Simulation summary

Q: What does r²SCAN give for SrPdS2 in Cmcm (remark: elastically unstable)?
A: The mass density is 4.56 g/cm^3.

Q: What does r²SCAN give for rhombohedral TaVC<sub>2</sub> in R-3m, #166?
A: The mass density is 10.49 g/cm^3, the energy relative to competing phases is 62 meV/atom and the density of states at the Fermi energy is 0.35 per eV per atom.

Task: estimate the r²SCAN result for tetragonal IrOs<sub>2</sub>O<sub>6</sub> in P4<sub>2</sub>/mnm, #136.
Answer: mass density 11.60 g/cm^3, energy relative to competing phases 1 meV/atom, cohesive energy (E<sub>coh</sub>) 5.53 eV/atom and density of states at the Fermi energy 0.48 per eV per atom

Task: estimate the r²SCAN result for hexagonal BaGe<sub>2</sub>NbN<sub>5</sub> in P6<sub>3</sub>mc, #186.
Answer: mass density 6.04 g/cm^3, energy relative to competing phases 37 meV/atom and cohesive energy (E<sub>coh</sub>) 5.14 eV/atom

Q: What does r²SCAN give for A15 trivanadium silicide in Pm-3n, #223 (-2% strain applied along the [110] axis)?
A: The mass density is 5.895 g/cm^3, the mean nearest-neighbour distance is 2.375 Å, the shortest Si nearest-neighbour distance is 2.600 Å, the maximum distance from Si to its first-shell neighbors is 2.625 Å and the mean transverse normal strain is 0.794 %.
Experimentally, unstrained V3Si (Pm-3n) has a density of 5.74 g/cm³ (specific gravity).

Q: What does r2SCAN+rVV10 give for orthorhombic TiO(CO<sub>3</sub>) in Pnma, #62?
A: The mass density is 3.11 g/cm^3 and the cohesive energy (E<sub>coh</sub>) is 6.35 eV/atom.

Task: estimate the r2SCAN+U result for rhombohedral Cr<sub>8</sub>WMo<sub>7</sub>F<sub>48</sub> in R-3, #148.
Answer: mass density 4.40 g/cm^3 and energy relative to competing phases 0 meV/atom

Task: estimate the GGA-PBEsol result for orthorhombic Cd<sub>2</sub>SnS<sub>3</sub> in Immm, #71.
Answer: mass density 5.805 g/cm^3, mean nearest-neighbour distance 2.702 Å, unit-cell edge length a 3.892 Å, b lattice parameter 5.579 Å, lattice constant c 11.58 Å and average distance between Cd and its 6 nearest neighbours 2.733 Å

Task: estimate the r²SCAN result for monoclinic Li<sub>2</sub>CaI<sub>4</sub> in C2/m, #12.
Answer: mass density 3.60 g/cm^3, energy relative to competing phases 23 meV/atom and cohesive energy (E<sub>coh</sub>) 3.04 eV/atom

Q: What does r²SCAN give for hexagonal YIr<sub>2</sub>Zn<sub>3</sub> in P6/mmm, #191?
A: The mass density is 11.12 g/cm^3, the mean nearest-neighbour distance is 2.656 Å, the unit-cell edge length a is 5.264 Å, the lattice constant c is 4.167 Å and the average nearest-neighbor distance at the 6-coordinate Ir site is 2.579 Å.

Q: What does r²SCAN give for cubic Ca<sub>3</sub>AlN in Pm-3m, #221?
A: The mass density is 2.28 g/cm^3, the energy relative to competing phases is 78 meV/atom, the cohesive energy (E<sub>coh</sub>) is 3.52 eV/atom and the density of states at the Fermi energy is 0.60 per eV per atom.

Task: estimate the rev-vdW-DF2 result for rhombohedral BiSb<sub>2</sub>Te<sub>4</sub> in R-3m, #166.
Answer: mass density 6.93 g/cm^3, energy relative to competing phases 54 meV/atom and density of states at the Fermi energy 0.49 per eV per atom

Task: estimate the r²SCAN result for orthorhombic BeSi<sub>4</sub>O<sub>9</sub> in Ccc2, #37.
Answer: mass density 2.52 g/cm^3 and cohesive energy (E<sub>coh</sub>) 6.42 eV/atom

Task: estimate the r²SCAN result for Li2CeCl6 in P42/mnm.
Answer: mass density 2.77 g/cm^3, energy relative to competing phases 4 meV/atom and cohesive energy (E<sub>coh</sub>) 3.81 eV/atom

Q: What does HSE06+D3 give for triclinic C<sub>4</sub>H<sub>15</sub>B<sub>11</sub>Br<sub>6</sub>Pb in P-1, #2?
A: The mass density is 2.781 g/cm^3, the mean nearest-neighbour distance is 1.392 Å, the unit-cell edge length a is 7.683 Å, the b lattice parameter is 10.86 Å, the lattice constant c is 13.20 Å and the average nearest-neighbor distance at the 3-coordinate Pb site is 2.197 Å.

Task: estimate the r2SCAN+U result for rhombohedral Ti<sub>2</sub>V(PO<sub>4</sub>)<sub>3</sub> in R3c, #161.
Answer: mass density 3.23 g/cm^3 and energy relative to competing phases 14 meV/atom

Q: What does r2SCAN+rVV10 give for MoAgAsS in P3m1?
A: The mass density is 6.94 g/cm^3, the energy relative to competing phases is 79 meV/atom and the cohesive energy (E<sub>coh</sub>) is 4.23 eV/atom.

Task: estimate the r²SCAN result for trigonal Ti<sub>2</sub>NbO<sub>6</sub> in P-31m, #162.
Answer: mass density 4.93 g/cm^3, energy relative to competing phases 52 meV/atom, cohesive energy (E<sub>coh</sub>) 6.75 eV/atom and density of states at the Fermi energy 0.53 per eV per atom

Task: estimate the r²SCAN result for BaSnBi in P-6m2 (no spin).
Answer: mass density 6.66 g/cm^3, cohesive energy (E<sub>coh</sub>) 3.20 eV/atom and density of states at the Fermi energy 0.363 per eV per atom

Q: What does r2SCAN+rVV10 give for tetragonal BiAuSc<sub>2</sub>O<sub>6</sub> in I4/mcm, #140?
A: The mass density is 7.98 g/cm^3, the energy relative to competing phases is 145 meV/atom, the cohesive energy (E<sub>coh</sub>) is 5.40 eV/atom and the density of states at the Fermi energy is 0.19 per eV per atom.

Task: estimate the r²SCAN result for InAl4 in R-3m.
Answer: mass density 4.05 g/cm^3, cohesive energy (E<sub>coh</sub>) 3.32 eV/atom and density of states at the Fermi energy 0.41 per eV per atom

Q: What does vdW-DF-cx give for tetragonal Zr<sub>2</sub>GeAs<sub>3</sub> in P-4m2, #115?
A: The mass density is 7.13 g/cm^3, the energy relative to competing phases is 1 meV/atom and the density of states at the Fermi energy is 0.33 per eV per atom.

Q: What does r2SCAN+rVV10 give for Ba4Ti3O10 in Fmm2?
A: The mass density is 6.04 g/cm^3, the energy relative to competing phases is 0 meV/atom and the cohesive energy (E<sub>coh</sub>) is 6.50 eV/atom.

Task: estimate the r2SCAN+D3(BJ) result for HfSnTe4 in P-3m1.
Answer: mass density 7.016 g/cm^3, mean nearest-neighbour distance 2.912 Å, unit-cell edge length a 4.040 Å, lattice constant c 27.04 Å and average nearest-neighbor distance at the 3-coordinate Te site 2.912 Å